According to GGA-PBE, SmCo12B6 (R-3m, No. 166) has a cell volume V (hexagonal axes) of 567.7 Å³ and a number of atoms in the cell of 57.
According to r²SCAN, Ag (Fm-3m) has a cell volume V of 69.16 Å³ and a number of atoms in the cell of 4.
At the PET-OMat-S (machine-learned potential) level, Al2GaNAs2 (P3m1) shows a unit-cell volume (Z = 1) of 116.0 Å³ and a volume per atom of 19.33 Å³.
At the optB86b-vdW level, FrHgSb (P6_3/mmc, No. 194) shows a unit cell volume (6 atoms) of 247.1 Å³.
According to r²SCAN, CePt2Sn2 (P4/nmm) has a unit cell volume (10 atoms) of 225.1 Å³ and a volume per atom of 22.51 Å³.
According to r²SCAN, LaNiAuAl5 (Imm2) has a unit cell volume (16 atoms) of 290.6 Å³.
According to r2SCAN+U, Sr2FePtO6 (C2/m) has a conventional cell volume (20 atoms) of 243.8 Å³.
At the GGA-PBEsol level, Ba3InO (Pm-3m, No. 221) shows a unit-cell volume (Z = 1) of 158.8 Å³.
According to GFN1-xTB (tight binding), W2TiMoS8 (Pmm2, No. 25) (remark: doubtful: it relaxed to a cell whose proportions differ from the given one's by over 8%) has a volume of the unit cell (12 atoms) of 205.4 Å³.
According to r²SCAN, WO3 (R-3c) has a unit cell volume (hexagonal axes) of 313.2 Å³ and a number of formula units Z of 6.
According to HSE06, CdB2SiO6 (R-3, No. 148) has a unit cell volume (hexagonal axes) of 274.4 Å³ and a number of formula units Z of 3.
At the r²SCAN level, In3AlAs2P2 (P3m1) shows a unit cell volume of 205.3 Å³ and a number of formula units Z of 1.
According to r2SCAN+U+rVV10, AuVCl6 (P-1) has a cell volume V (Z = 2) of 438.7 Å³.
At the r²SCAN level, Mg2HfO4 (Imma) shows a cell volume V of 327.7 Å³ and a number of atoms in the cell of 28.
At the r²SCAN level, Hg3SSe2 (P3m1, No. 156) shows a unit cell volume (6 atoms) of 170.9 Å³.
According to HSE06, TiNbSi4 (P-1, No. 2) has a unit cell volume (Z = 2) of 172.8 Å³.
At the GGA-PBEsol level, InAl5P6 (C222, No. 21) shows a unit cell volume (Z = 2) of 508.5 Å³.
At the r2SCAN-L level, Hf2V2CN3 (P4/mmm, No. 123) (remark: doubtful) shows a cell volume (8 atoms) of 85.11 Å³.
At the SevenNet-l3i5+D3(BJ) (machine-learned potential) level, BeSiSb2 (I-42d, No. 122) shows a volume of the unit cell of 381.2 Å³, a number of atoms in the cell of 16 and a volume per atom of 23.83 Å³.
According to HSE06+D3, C10H8Br2F2Sb2Pt (P-1) has a unit cell volume of 351.3 Å³ and a number of atoms in the cell of 25.
At the r²SCAN level, KNO3 (C2/m, No. 12) shows a cell volume of 311.8 Å³, a number of atoms in the cell of 20 and a volume per atom of 15.59 Å³.
At the r2SCAN+U level, Mn2TeO6 (P2_12_12, No. 18) shows a volume of the unit cell (18 atoms) of 196.4 Å³.
According to r²SCAN, Sc6RuTe2 (P-62m) has a unit cell volume (Z = 1) of 198.8 Å³.
At the PET-OMat-S (machine-learned potential) level, IrCo2Ag (R-3m, No. 166) shows a volume of the conventional unit cell (hexagonal axes) of 328.2 Å³ and a number of atoms in the cell of 24.
At the MACE-MPA-0+D3(BJ) (machine-learned potential) level, B6P5N (P31m, No. 157) shows a unit cell volume (Z = 1) of 130.1 Å³.
At the PET-OMat-S (machine-learned potential) level, ScMnFeCoC (Pmmm, No. 47) shows a cell volume (Z = 1) of 57.02 Å³.
According to MACE-MPA-0 (machine-learned potential), wolframite-type GaTaO4 has a conventional cell volume (Z = 2) of 131.9 Å³.
At the PET-OMat-S (machine-learned potential) level, Ru2Co3Si10 (I4/mmm, No. 139) shows a volume of the conventional unit cell of 413.9 Å³ and a number of atoms in the cell of 30.
At the SevenNet-0 (machine-learned potential) level, LuAg2MnO4 (C2/m, No. 12) shows a conventional cell volume of 231.0 Å³ and a number of formula units Z of 2.
At the HSE06+D3 level, Xe (Fm-3m) shows a volume of the unit cell (4 atoms) of 289.5 Å³ and a volume per atom of 72.38 Å³.
According to r²SCAN, Sr2AlSbO6 (Cmcm, No. 63) has a volume of the conventional unit cell (Z = 4) of 472.4 Å³.
According to r²SCAN, ZrMoC2 (P6_3/mmc, No. 194) has a unit cell volume of 183.5 Å³ and a number of atoms in the cell of 16.